rVV10 run on ZrTi2SnSe8 (C2/m), neutral Se vacancy (next to 1 Sn, 1 Ti and 1 Zr), 36-atom cell, from the pure elements finished: defect formation energy = 0.92 eV
HSE06 hybrid DFT run on orthorhombic NbGaO4 (Pnc2, no. 30) finished: calculated bandgap = 4.72 eV
HSE06 + SOC run on rhombohedral RhInBa3O6 (R-3c, no. 167), hole transport finished: Seebeck coefficient S at T = 900 K and doping concentration 1e+18 cm⁻³ = 810 μV/K, Seebeck coefficient S at T = 900 K and doping concentration 1e+19 cm⁻³ = 612 μV/K, Seebeck coefficient S at T = 900 K and doping concentration 1e+20 cm⁻³ = 413 μV/K, Seebeck coefficient S at T = 900 K and doping concentration 1e+21 cm⁻³ = 213 μV/K
rVV10 run on trigonal Zr3S5Te (P3m1, no. 156), under uniaxial strain of +3% in the [11-20] direction finished: lowest q = 0 optical phonon frequency ν_opt (minus sign if imaginary) = 21.10 cm⁻¹
r2SCAN+rVV10 run on Rb2PaI4Br2 (C2/m) finished: electron band mass = 38.00 m_e
r2SCAN meta-GGA run on monoclinic PuCa2O5 (C2/c, no. 15) finished: E_above_hull = 21 meV atom⁻¹, energy of cohesion = 5.77 eV/atom, crystal density = 5.60 g/cm³, formation energy per atom including spin-orbit coupling = -3.136 eV/atom
PET-MAD-S 1.6 (machine-learned potential) run on orthorhombic ordered Ga0.75Al0.25P0.25As0.75 (Amm2, no. 38) finished: Tr(κL)/3 at 300 K = 34.45 W/mK, κl,avg (300 K, no isotope scattering) = 35.15 W/mK
r2SCAN meta-GGA run on monoclinic ordered NaInBiSb2.5As0.5 (P21/m, no. 11) finished: magnetic moment per atom = 0.00 μB/atom
r2SCAN meta-GGA run on Ca2InRhO6 (P21/c), (001) surface, ending in O over Ca2O, from the bulk band edges finished: surface electron affinity (EA) = 3.95 eV
r2SCAN meta-GGA run on rhombohedral InP3 (R-3m, no. 166) finished: intraband plasma frequency = 1.72 eV, root-mean-square Fermi velocity = 4.68 ×10⁵ m/s, ρ0λ product = 92.2 ×10⁻¹⁶ Ω m², lowest Drude plasma frequency = 1.71 eV, maximum plasma frequency = 1.72 eV, electrical resistivity times electron mean free path (ρ·λ) for transport along the best axis = 89.9 ×10⁻¹⁶ Ω m²
r2SCAN meta-GGA run on orthorhombic Pt2CoHf6 (Amm2, no. 38) finished: ρλ along the worst axis = 43.5 ×10⁻¹⁶ Ω m²
r2SCAN meta-GGA run on Cs2RbRh3F12 (R-3m) finished: average QTAIM charge of Cs = 0.95 e, average QTAIM charge of Rb = 0.91 e, average QTAIM charge of Rh = 1.69 e, average QTAIM charge of F = -0.66 e